First-principles data

1. Sn3CdCs2Se8 (P212121, No. 19): r²SCAN0 cell volume 1975 Å³, number of formula units Z 4, volume per atom 35.27 Å³
2. C18H4Cl4As4S4 (P-1, No. 2): rVV10 cell volume 539.4 Å³, number of atoms in the cell 34
3. HfTl2F6 (Fm-3m, No. 225): DFT (r2SCAN) cell volume 668.5 Å³, number of formula units Z 4, volume per atom 18.57 Å³
4. SnCdLi2S4 (I-42m, No. 121): MACE-MPA-0+D3(BJ) (machine-learned potential) cell volume 352.5 Å³, number of atoms in the cell 16
5. Mg2GeSiO6 (R3): DFT-PBE cell volume (hexagonal axes) 292.5 Å³, number of formula units Z 3
6. Sc8RuAg2 (C2/m): DFT (r2SCAN) cell volume 475.4 Å³, number of atoms in the cell 22
7. ordered Sn0.25Si0.75 (Fmm2, No. 42): DFT (r2SCAN) cell volume 395.6 Å³, number of atoms in the cell 16
8. SnGe6Si (P3m1): DFT-PBEsol cell volume 191.0 Å³, number of formula units Z 1
9. Ti3CoSe6 (R-3, No. 148): DFT (r2SCAN) cell volume (hexagonal axes, Z = 3) 597.0 Å³, volume per atom 19.90 Å³
10. In2Mg3GeO8 (Cm, No. 8): DFT-PBEsol cell volume 328.6 Å³, number of atoms in the cell 28
11. Tm2Sr3Si5 (P21/m, No. 11): DFT (r2SCAN) cell volume 1982 Å³, number of atoms in the cell 80
12. ZnSiF6 (Fm-3m, No. 225): DFT (LDA) cell volume 393.4 Å³, number of atoms in the cell 32